crystal & symmetry & system & functional & remark & substitution energy [eV] \\
\hline
Pb₇S₃Se₄ & C2/m & Br replacing S (site 1 of 2), 1/9 substitution & DFT-HSE06 & - & 0.10 \\
Sc2TiN3 & I4/mmm & B substituting for N (next to 5 Sc and 1 Ti), 1 in 15 & DFT-r2SCAN & - & 4.69 \\
AgIn₃Sn₂S₈ & R3m & Te replacing S (next to 1 Ag, 2 In and 1 Sn), 1/16 substitution & DFT-HSE06 & - & 0.63 \\
Pt₃NiAl₂ & C2/m & Ir replacing Pt (next to 6 Al, 2 Ni and 4 Pt), 1/18 substitution & DFT-PBEsol & - & 0.55 \\
AgAl3As2Te2 & P-4m2 & I substituting for Te, 1 in 8 & r²SCAN+D3(BJ) & doubtful: it includes the strain energy of another functional's geometry & 1.09 \\
1T-titanium(IV) selenide & - & Fe replacing Ti, 1/9 substitution & rev-vdW-DF2 & - & 2.98 \\
Ca2Pd3AuAl4 & P-4m2 & Na substituting for Ca, 1 in 8 & DFT-HSE06 & doubtful: it includes the strain energy of another functional's geometry & 1.36 \\
Nb₃In & Pm3̄n & Pb replacing In, 1/8 substitution & MS2 & doubtful: it includes the strain energy of another functional's geometry & 0.29 \\
Sc4Ga3Ge & Pmm2 & Sn substituting for Ga (site 1 of 3), 1 in 12 & DFT-HSE06 & - & 0.05 \\
Pd₂₀Te₇ & R3̄ & Cu replacing Pd (site 3 of 4), 1/20 substitution & DFT-HSE06 & - & 0.54 \\
Hf₂GeSb & P6₃/mmc & Bi replacing Ge, 1/8 substitution & DFT-HSE06 & - & 1.47 \\
chalcopyrite zinc germanium diarsenide & I4̄2d & B replacing Ge, 1/8 substitution & TM & doubtful: it includes the strain energy of another functional's geometry & 1.03 \\
Ta3GaC & Cmcm & Hf substituting for Ta (15-fold site), 1 in 18 & SevenNet-0 (machine-learned potential) & - & -0.29 \\
Cs₂MoBr₆ & Fm3̄m & Al replacing Mo, 1/4 substitution & r²SCAN+D3(BJ) & - & -1.47 \\
Ca₂PdAl₃ & R3̄m & In replacing Al, 1/12 substitution & DFT-HSE06 & - & 0.04 \\
Y₄AsSe₃ & I4/mmm & S replacing Se (site 1 of 2), 1/12 substitution & PET-OMat-S (machine-learned potential) & - & -0.39 \\
MgTi₄S₈ & R3̄m & Cl replacing S (3-fold site), 1/32 substitution & DFT-r2SCAN & - & -0.72 \\
AgSn5 & Fmmm & In substituting for Ag, 1 in 4 & DFT (LDA) & doubtful: it includes the strain energy of another functional's geometry & 0.24 \\
NbPd3Zn2 & P4/mmm & Ta substituting for Nb, 1 in 4 & N12 & doubtful: it includes the strain energy of another functional's geometry & 0.06 \\
wurtzite-stannite Cu₂HgSiS₄ & - & Fe replacing Cu, 1/8 substitution & DFT-PBEsol & - & 1.01 \\
Pb3CdSSe3 & P1 & Cu substituting for Cd, 1 in 4 & DFT-PBEsol & - & 1.48 \\
Ti₂Mo₃Si₃ & C2/c & Hf replacing Ti, 1/8 substitution & DFT-PBEsol & - & 0.32 \\
Hg₂OCl & P1̄ & Cd replacing Hg (2-fold site), 1/16 substitution & PET-MAD-S 1.6 (machine-learned potential) & - & -1.17 \\
D88 pentavanadium trisilicide & - & Sb replacing Si, 1/12 substitution & DFT-PBEsol & - & 1.73 \\